{"compound": "Pd6Sn2Te", "space_group": "P-62m", "method": "DFT-r2SCAN", "K_0 [GPa]": 135}
{"compound": "RuWP", "space_group": "#62", "method": "DFT-r2SCAN", "K_0 [GPa]": 300}
{"compound": "AlNi12Cr3", "space_group": "#123", "method": "DFT-r2SCAN", "K_0 [GPa]": 195}
{"compound": "ZrNi6O8", "space_group": "#225", "method": "DFT-r2SCAN", "K_0 [GPa]": 190}
{"compound": "PtAg7", "space_group": "#225", "method": "PET-OMAD-S (machine-learned potential)", "K_0 [GPa]": 133}
{"compound": "AuTe2Cl", "space_group": "#63", "method": "r2SCAN+rVV10", "K_0 [GPa]": 44}
{"compound": "BeLa2SiO6", "space_group": "#225", "method": "DFT-r2SCAN", "K_0 [GPa]": 213}
{"compound": "Sn2Ni4Ca", "space_group": "#140", "method": "DFT-r2SCAN", "K_0 [GPa]": 121}
{"compound": "Nb4Tl2O11", "space_group": "#5", "method": "r2SCAN+rVV10", "K_0 [GPa]": 76}
{"compound": "laihunite (Fe3Si2O8)", "method": "r2SCAN+U", "K_0 [GPa]": 131}
{"compound": "Nb2WTaSi4P4", "space_group": "#107", "method": "DFT-r2SCAN", "K_0 [GPa]": 187}
{"compound": "Co3ErB2", "space_group": "#191", "method": "DFT-r2SCAN", "K_0 [GPa]": 216}
{"compound": "SnPdCu4", "space_group": "#5", "method": "MACE-MPA-0 (machine-learned potential)", "K_0 [GPa]": 123}
{"compound": "Sn2AlGaSr3", "space_group": "#44", "method": "DFT-r2SCAN", "K_0 [GPa]": 40}
{"compound": "Ta2Hf2C3", "space_group": "#166", "method": "DFT-r2SCAN", "K_0 [GPa]": 256}
{"compound": "SnInCu6", "space_group": "#187", "method": "DFT-PBEsol", "K_0 [GPa]": 128}